{"formula": "TiC/Si(110) contact", "xc": "r2SCAN with HSE06 band edges", "remark": "this method failed its lab check", "electron barrier [eV]": 0.41, "hole barrier [eV]": 0.71}
{"formula": "Ru(0001) deposited on Sr-terminated SrHfO3(010)", "xc": "r2SCAN+rVV10 with HSE06 band edges", "electron barrier [eV]": 2.43}
{"formula": "Th3P4-type Th3Sb4(110) with a tetragonal W5Si3(110) overlayer", "xc": "r2SCAN+rVV10 with HSE06 band edges", "remark": "this method failed a lab check: a barrier's change between two metals on one substrate", "electron barrier [eV]": -0.09, "hole barrier [eV]": 0.22}
{"formula": "PdSn/GaN(0001) contact", "xc": "r2SCAN with HSE06 band edges", "remark": "this method failed its lab check", "electron barrier [eV]": 1.01, "hole barrier [eV]": 2.14}
{"formula": "Ca2N/PtSe2 monolayer", "xc": "r2SCAN+rVV10 with HSE06 band edges", "remark": "the sheet didn't stay whole; this method failed a lab check: a barrier's change between two contacts, against spectra", "electron barrier [eV]": 0.83, "hole barrier [eV]": 0.911}
{"formula": "Pm-3n Nb3Ge(111) on R-3m YOF(0001)", "xc": "r2SCAN+rVV10 with HSE06 band edges", "remark": "this method failed a lab check: a barrier's change between two metals on one substrate", "electron barrier [eV]": 2.01, "hole barrier [eV]": 4.65}
{"formula": "HfGa3/GaN(10-10) contact", "xc": "r2SCAN with HSE06 band edges", "remark": "this method failed its lab check", "electron barrier [eV]": 0.56, "hole barrier [eV]": 2.59}
{"formula": "rhombohedral KNdTe2(10-14) with a fluorite-type PrH2(111) overlayer", "xc": "r2SCAN+rVV10 with HSE06 band edges", "remark": "this method failed a lab check: a barrier's change between two metals on one substrate; 4f levels left out", "electron barrier [eV]": 0.106, "hole barrier [eV]": 1.48}